First-principles data

Calculations on rhombohedral LAO (under 3 GPa pressure) with PBEsol yield an a-axis lattice constant of 5.326 Å, a lattice constant c of 12.98 Å, a crystal density of 6.681 g cm⁻³, a ⟨dNN⟩ of 2.007 Å, a shortest bond length from La to its first coordination sphere of 2.482 Å and a d_max from La to its first coordination shell of 2.844 Å. Experiment gives LaAlO3 (perovskite, R-3c) at ambient pressure a density of 6.532 g/cm³ (from unit-cell volume). Experiment gives LaAlO3 (pseudocubic, R-3c) at ambient pressure a = 3.792 Å (298 K, pseudocubic cell).

Calculations on rutile stannic oxide ((001) in-plane biaxial strain of -2.4%) with PBEsol yield a computed energy band gap of 1.1 eV. Experiment gives SnO2 (P42/mnm) a band gap of 3.6 eV (n-type).

With r²SCANh, we obtain for mercuric sulfate (HgSO₄) [C2, #5] a formation energy of -1.1 eV/atom. As measured, HgSO4 (Pmn21) has a formation enthalpy of -704.17 kJ/mol (298 K).

Calculations on Ti3O4F4 [P-4m2] with r²SCAN+rVV10 yield a crystal density of 3.77 g cm⁻³, an energy relative to competing phases of 45 meV per atom and an E_coh of 6.18 eV/atom.